Crystal, Symmetry, Theory, Result
copper zinc vanadium oxide (CuZnVO4), Cmcm, DFT-r2SCAN, unit-cell volume (Z = 4) 307.2 Å³
hafnium chromium nitride (Hf3CrN4), Pm-3m, SevenNet-l3i5 (machine-learned potential), conventional cell volume (Z = 1) 89.29 Å³
double perovskite barium lutetium tantalate, -, DFT-HSE06, volume of the unit cell (Z = 4) 589.4 Å³; volume per atom 14.73 Å³
CoAg2CuSn4, P3m1, r2SCAN+rVV10, unit cell volume 158.7 Å³; number of formula units Z 1
Bi3ScO6, R-3, DFT-r2SCAN, unit cell volume (hexagonal axes) 963.0 Å³; number of atoms in the cell 60
scandium ruthenium germanide (ScRu4Ge4), I4/mmm, DFT-r2SCAN, cell volume 278.6 Å³; number of atoms in the cell 18
calcium platinum selenide (Ca2PtSe), P4/mmm, DFT-PBEsol, volume of the unit cell 98.06 Å³; number of atoms in the cell 4; volume per atom 24.52 Å³
Cu2ZnGeTe2S2, C2, DFT-r2SCAN, unit cell volume 359.8 Å³; number of formula units Z 2